DFT results

rhombohedral Zn₂HgMgS₄ [R3m], I dopant on a S site (next to 1 Hg and 3 Mg), site fraction 1/16 by DFT (r2SCAN) (remark: doubtful) => total spin magnetic moment of the cell 0.333 Bohr magnetons, maximum site-projected spin moment 0.033 Bohr magnetons
trigonal Mn₃LiS₄F₂ [P3̄m1], Ge dopant on a Mn site (next to 3 F and 3 S), site fraction 1/9 by HISS => total spin magnetic moment of the cell 31 Bohr magnetons, maximum site-projected spin moment 4.365 Bohr magnetons